Calculated properties

Formula  Symmetry  System  Theory  Remark  Result
copper titanium phosphide CuTiP2  P4/nmm  on the lattice of CuZrP2  MS2  doubtful: the average over energy may be far from the value at the Fermi level itself, and can even change the other way  density of states within about 0.2 eV of the Fermi energy 0.382 states/eV per atom
Si5CGe4  I-4m2  at 6 GPa  rMS-RPBEl  -  density of states within about 0.2 eV of the Fermi energy 0.041 states/eV per atom
TaW2S6  Cm  -1.6% uniaxial strain along [010]  r2SCAN+D3(BJ)  -  density of states within about 0.2 eV of the Fermi energy 0.301 states/eV per atom; ΔE vs. the undeformed cell 3.567 meV atom⁻¹; uniaxial stress σ (positive in tension) -3.799 GPa
AuCd-type IrMo  -  +2% biaxial strain in the (001) plane, other dimensions held  hybrid DFT (HSE06)  -  density of states within about 0.2 eV of the Fermi energy 0.535 states/eV per atom; average electron speed at the Fermi level 6.547 10⁵ m/s; ΔE vs. the undeformed cell 29.70 meV atom⁻¹; average in-plane normal stress (+ tensile, − compressive) 15.63 GPa
La-Pt-Al compound La2PtAl  R3m  -  DFT (PBEsol)  -  density of states within about 0.2 eV of the Fermi energy 0.815 states/eV per atom; average electron speed at the Fermi level 3.465 10⁵ m/s; arithmetic mean of the Voigt and Reuss shear moduli 33.72 GPa; isotropic Young's modulus in the Voigt–Reuss–Hill (VRH) scheme 82.27 GPa; C11 126.0 GPa; C12 39.72 GPa
SnMoS2Te2  P-3m1  -  r2SCAN+rVV10  doubtful: the cell's symmetry or starting geometry may have kept it from a lower structure  density of states within about 0.2 eV of the Fermi energy 0.566 states/eV per atom
Sc-Ru-Ag compound Sc3RuAg2  -  (110)-oriented film, about 9 Å thick (on the ordered crystal's own axes), with Cd for the outermost Ag  DFT (PBEsol)  -  density of states within about 0.2 eV of the Fermi energy 0.873 states/eV per atom
PdAl  Pmmn  -  DFT (PBEsol)  -  density of states within about 0.2 eV of the Fermi energy 0.476 states/eV per atom; average electron speed at the Fermi level 6.421 10⁵ m/s
Ba4InO  I41/a  (001) surface, 4.5 Å film  vdW-DF  -  density of states within about 0.2 eV of the Fermi energy 1.124 states/eV per atom
lanthanum zinc germanide La2Zn6Ge3  P-62m  (10-10) surface plane, 19.7 Å film  HSEsol  -  density of states within about 0.2 eV of the Fermi energy 0.196 states/eV per atom
D022 Al3V  -  +6.75% shear strain between [100] and [001]  rVV10  -  density of states within about 0.2 eV of the Fermi energy 0.253 states/eV per atom; average electron speed at the Fermi level 1.986 10⁵ m/s; ΔE vs. the undeformed cell 22.29 meV atom⁻¹; shear stress τ 7.204 GPa
LaY4  I4/m  -  vdW-DF3-opt2  -  density of states within about 0.2 eV of the Fermi energy 1.597 states/eV per atom
Hf4AsGeN2  P-6m2  on the lattice of Hf4AuGeN2  OFR2  -  density of states within about 0.2 eV of the Fermi energy 0.358 states/eV per atom
A15 SnNb3  -  -0.8% uniaxial strain along [001]  hybrid DFT (HSE06)  -  density of states within about 0.2 eV of the Fermi energy 1.034 states/eV per atom
Sr-Al compound SrAl  P6_3/mmc  -  DFT-LDA  doubtful  density of states within about 0.2 eV of the Fermi energy 0.567 states/eV per atom
Ti-Ru-In compound Ti2Ru3In  P4/mmm  -  DFT-LDA  -  density of states within about 0.2 eV of the Fermi energy 0.532 states/eV per atom
Rh-Zn-Sn compound RhZnSn  F-43m  (110) surface plane, 10.7 Å film  DFT (PBEsol)  doubtful  density of states within about 0.2 eV of the Fermi energy 0.507 states/eV per atom
Al2B3N4Sb  Imm2  -  hybrid DFT (HSE06)  -  density of states within about 0.2 eV of the Fermi energy 0.084 states/eV per atom
Mn-Ir compound Mn5Ir  P-62m  -  DFT-LDA  -  density of states within about 0.2 eV of the Fermi energy 1.133 states/eV per atom
yttrium gold silicide Y2Au3Si  Pmm2  +1.5% biaxial strain in the (100) plane  vdW-DF-C09  -  density of states within about 0.2 eV of the Fermi energy 0.475 states/eV per atom
ε-Ti2N  P4_2/mnm  +2.4% biaxial strain in the (100) plane, other dimensions held  rVV10  -  density of states within about 0.2 eV of the Fermi energy 0.536 states/eV per atom; ΔE vs. the undeformed cell 19.77 meV atom⁻¹; average in-plane normal stress (+ tensile, − compressive) 10.00 GPa
Ti3Zr3SiAs2  P-62m  -  DFT (r2SCAN)  -  density of states within about 0.2 eV of the Fermi energy 0.369 states/eV per atom
Mo-Fe compound MoFe4  I4/m  (100) surface plane, 9.6 Å film  DFT (r2SCAN)  doubtful  density of states within about 0.2 eV of the Fermi energy 0.663 states/eV per atom; near-EF spin polarization -12.70 %; maximum site-projected spin moment 3.071 Bohr magnetons
WNbSeTe3  P3m1  -  rVV10  doubtful: two programs disagree under rVV10  density of states within about 0.2 eV of the Fermi energy 0.646 states/eV per atom